## CsCuHgF6 (Imma)
DFT (r2SCAN) results
mh* along b: 1.2 m_0
hole mass parallel to the c-axis: 4.6 m_0
a-axis hole effective mass: 7.2 m_0

## FrRa2Co2F9 (R3m)
r²SCAN+U results
basal-plane hole effective mass: 41 m_0

## CdTeAt (C2/m)
r²SCAN+rVV10 results
mh* along b: 0.25 m_0
effective mass of holes in a direction inclined at 13° to [101]: 1.1 m_0
effective mass of holes in a direction inclined at 15° to [10−1]: 6.2 m_0

## SrPuO5 (C2/c)
DFT (r2SCAN) results
hole mass parallel to the c-axis: 0.85 m_0
mh* along b: 2.2 m_0
hole effective mass perpendicular to the bc plane: 11 m_0

## TiOF (titanium(III) oxyfluoride) (P41212)
r²SCAN+U results
basal-plane hole effective mass: 21 m_0
hole mass parallel to the c-axis: 10 m_0

## Ca2GeP2 (Cmc21)
DFT (r2SCAN) results
mh* along b: 0.22 m_0
a-axis hole effective mass: 0.26 m_0
hole mass parallel to the c-axis: 0.82 m_0

## CaCoP2O7 (P-1)
r²SCAN+U results
mh at 10° to [100]: 5.9 m_0
effective mass of holes at 32° to the ac-plane normal: 14 m_0

## Bi2MgMnS4Br2 (C2/m)
DFT (r2SCAN) results
mh at 2° to [100]: 0.68 m_0
mh* along b: 0.76 m_0
hole effective mass at 2 degrees from the direction perpendicular to the ab plane: 5.0 m_0